DFT results

When orthorhombic caesium tin bromide (Pnma, no. 62) is calculated with MACE-MPA-0 (machine-learned potential), the volume of the conventional unit cell (Z = 4) is 790.4 Å³.